Q: What does DFT (r2SCAN) give for TlBiS2 in R-3m?
A: The unit-cell volume (hexagonal axes) is 327.6 Å³ and the number of atoms in the cell is 12.

Task: estimate the PET-OMat-S (machine-learned potential) result for MnFe3Pd2Ni2 in P4mm, No. 99.
Answer: unit cell volume 102.2 Å³ and number of formula units Z 1